crystal	symmetry	system	theory	remark	result	experimental value
cubic spinel cadmium indate	-	uniaxially strained by +0.5% along [001]	PBE0	-	lowest optical phonon at the zone centre (negative if imaginary) 89.55 cm⁻¹	-
Y2Co2RhSn	C2/m	on the lattice of Y2Co2RhGe	PET-OMat-S (machine-learned potential)	-	lowest optical phonon at the zone centre (negative if imaginary) 59.16 cm⁻¹	-
AlBGa2P4	Amm2	-	GFN1-xTB (tight binding)	-	lowest optical phonon at the zone centre (negative if imaginary) 71.91 cm⁻¹	-
Al2Fe3Ga	P4/mmm	-3.6% (001) biaxial strain	DFT (PBEsol)	-	lowest optical phonon at the zone centre (negative if imaginary) 161.4 cm⁻¹	-
AlCNbZr	P-6m2	-	DFT (PBEsol)	-	lowest optical phonon at the zone centre (negative if imaginary) 76.59 cm⁻¹; resistivity from phonons at 300 K (in the basal plane) 32.00 μΩ cm; resistivity from phonons at 300 K (along c) 54.21 μΩ cm; electron-phonon coupling constant λ 0.361; electrons' mean free path at 300 K 6.260 nm	-
2H β-CCuNS	-	+3.6% [0001]/[1-100] shear strain	r2SCAN meta-GGA	-	lowest optical phonon at the zone centre (negative if imaginary) 26.75 cm⁻¹; mean electronic relative permittivity 4.590; long-wavelength refractive index (mean over directions) 2.142	-
AuMoZr2	Fm-3m	+2% (001) biaxial strain	HSE06 hybrid DFT	-	lowest optical phonon at the zone centre (negative if imaginary) 119.1 cm⁻¹	-
BeHMgP	P3m1	-	DFT (PBEsol)	-	lowest optical phonon at the zone centre (negative if imaginary) 175.1 cm⁻¹	-
As3HgMgPSn2	P1	+0.75% (001) biaxial strain	PET-OMat-S (machine-learned potential)	-	lowest optical phonon at the zone centre (negative if imaginary) 38.65 cm⁻¹	-
CdSb2	P43212	-	HSE06 hybrid DFT	-	lowest optical phonon at the zone centre (negative if imaginary) 23.42 cm⁻¹	-
TiRh	P2/m	-	DFT (PBEsol)	-	lowest optical phonon at the zone centre (negative if imaginary) 92.92 cm⁻¹	-
Cd2Pt3	P-3m1	-	PET-MAD-S 1.6 (machine-learned potential)	-	lowest optical phonon at the zone centre (negative if imaginary) 44.24 cm⁻¹	-
Mo8Ta	I4/mmm	+2.25% [001]/[100] shear strain	EAM (force field)	-	lowest optical phonon at the zone centre (negative if imaginary) 112.2 cm⁻¹	-
Ge3Ni4Ti	Im-3m	-	HSE06 hybrid DFT	-	lowest optical phonon at the zone centre (negative if imaginary) 41.73 cm⁻¹	-
Hg4SSeTe2	I-42m	-2.4% uniaxial strain along [110]	DFT (PBEsol)	-	lowest optical phonon at the zone centre (negative if imaginary) 15.76 cm⁻¹	-
Pd3Mg	I4/mmm	-	r2SCAN meta-GGA	-	lowest optical phonon at the zone centre (negative if imaginary) 126.3 cm⁻¹	-
As3Nb3PSb2Ta3	C2	-2.25% (001) biaxial strain	PET-MAD-S 1.6+D3(BJ) (machine-learned potential)	-	lowest optical phonon at the zone centre (negative if imaginary) 84.74 cm⁻¹	-
wurtzite magnesium selenide	P63mc	-	DFT (PBEsol)	-	lowest optical phonon at the zone centre (negative if imaginary) 53.85 cm⁻¹; mean electronic relative permittivity 4.725; long-wavelength refractive index (mean over directions) 2.174; birefringence (extraordinary less ordinary index) 0.031	MgSe (rock salt, Fm-3m): refractive index 2.44 (at 589 nm); MgSe (rock-salt, Fm-3m): electronic permittivity 5.95
In2N4ZnZr	Pm	-	MACE-MPA-0 (machine-learned potential)	-	lowest optical phonon at the zone centre (negative if imaginary) 81.32 cm⁻¹	-
TaAg2In	P2/m	-	HSE06 hybrid DFT	-	lowest optical phonon at the zone centre (negative if imaginary) 14.52 cm⁻¹	-
CNbZr2	Cmcm	+3% (010) biaxial strain	HSE06 hybrid DFT	-	lowest optical phonon at the zone centre (negative if imaginary) -144.1 cm⁻¹	-
F6HgLiNa	P312	-	SevenNet-0 (machine-learned potential)	doubtful: it relaxed to a cell whose proportions differ from the given one's by over 8%	lowest optical phonon at the zone centre (negative if imaginary) 38.21 cm⁻¹	-
SrAl2PtPb	I4mm	-	DFT (PBEsol)	-	lowest optical phonon at the zone centre (negative if imaginary) 59.09 cm⁻¹	-
CoRhTa	C2/m	-	HSE06 hybrid DFT	-	lowest optical phonon at the zone centre (negative if imaginary) 114.3 cm⁻¹	-
tantalum monoboride	Cmcm	-	DFT (PBEsol)	-	lowest optical phonon at the zone centre (negative if imaginary) 172.0 cm⁻¹	-
CCl2La2	P-3m1	-	rVV10	-	lowest optical phonon at the zone centre (negative if imaginary) -98.22 cm⁻¹	-
Sc2ZrIn	P4/mmm	-	r2SCAN meta-GGA	-	lowest optical phonon at the zone centre (negative if imaginary) 110.1 cm⁻¹	-
Ag2O6TeZr	R3	-	HSE06 hybrid DFT	-	lowest optical phonon at the zone centre (negative if imaginary) 65.96 cm⁻¹	-
CdMg3Se2Te2	R3m	-	r2SCAN meta-GGA	-	lowest optical phonon at the zone centre (negative if imaginary) 29.95 cm⁻¹	-
BaIrO6Rh	P312	+1% strain along [0001], no Poisson relaxation	r2SCAN meta-GGA	-	lowest optical phonon at the zone centre (negative if imaginary) 81.25 cm⁻¹	-
BaSrMgTeO6	Cm	-	r2SCAN meta-GGA	doubtful	lowest optical phonon at the zone centre (negative if imaginary) 47.18 cm⁻¹; mean electronic relative permittivity 3.600; long-wavelength refractive index (mean over directions) 1.897	-
Ag4GaInZn2	Cmmm	uniaxially strained by +0.75% along [001]	DFT (PBEsol)	-	lowest optical phonon at the zone centre (negative if imaginary) 16.94 cm⁻¹	-